DFT results

At the r2SCAN level, the (0001) surface of strontium aluminum silicide (SrAlSi) in P-6m2 (half a layer of Sr termination above AlSi) shows an outer atoms move out from slab middle (Sr) of -0.08 Å.

According to r2SCAN, the (0 2 1) surface of scandium tantalum boride (ScTa4B6) in Cmmm (half a layer of Sc termination above Ta) has an outer atoms move out from slab middle (Sc) of 0.03 Å.